First-principles data

tin tantalum selenide (Sn2TaSe6) (R-3) by rev-vdW-DF2 -> volume of the unit cell (hexagonal axes) 692.1 Å³, number of atoms in the cell 27
SiO2 (C2/c) by DFT-r2SCAN -> volume of the unit cell (Z = 28) 950.0 Å³
intermetallic AlMo (P3m1) by PET-OMAD-S (machine-learned potential) -> unit cell volume 92.32 Å³, number of atoms in the cell 6
lead zirconium platinum sulfide (Pb3ZrPtS7) (I4mm) by DFT-PBEsol -> unit-cell volume 560.5 Å³, number of formula units Z 2
intermetallic Mn6Fe2Co (Immm) by DFT-PBEsol -> cell volume (Z = 2) 191.7 Å³
intermetallic TiNi2Al3 (P4/mmm) by PET-OMAD-S (machine-learned potential) -> cell volume V 78.42 Å³, number of formula units Z 1, volume per atom 13.07 Å³
gallium scandium nitride (GaScN2) (P-4m2) by PBE+D3(BJ) -> volume of the conventional unit cell 51.60 Å³, number of atoms in the cell 4
InAlP2 (P3m1) by GFN1-xTB (tight binding) -> volume of the conventional unit cell 95.25 Å³, number of formula units Z 1, volume per atom 23.81 Å³
Cd2AlAg3Ba3Ge6 (F222) by DFT-PBEsol (remark: doubtful: it relaxed to a cell whose proportions differ from the given one's by over 8%) -> unit cell volume 1363 Å³, number of formula units Z 4
V4Ni (C2/m) by r2SCAN+rVV10 -> volume of the conventional unit cell 124.6 Å³, number of atoms in the cell 10
LiAgBiAsO6 (R3) by DFT-r2SCAN -> volume of the unit cell (hexagonal axes, Z = 3) 383.2 Å³
Bi7WSi8O28 (P1) by DFT-r2SCAN -> unit cell volume (44 atoms) 582.1 Å³
cubic RbBH4 (F-43m) by DFT-r2SCAN -> unit cell volume 334.3 Å³, number of atoms in the cell 24, volume per atom 13.93 Å³
magnesium tantalum oxide (Mg2Ta3O8) (C2/m) by DFT-r2SCAN -> volume of the conventional unit cell 306.1 Å³, number of formula units Z 2, volume per atom 11.77 Å³
La3C2I (P-3m1) by DFT-PBE -> cell volume (Z = 1) 152.7 Å³
PdCu3 (I4/mmm) by DFT-r2SCAN -> unit cell volume (Z = 2) 99.13 Å³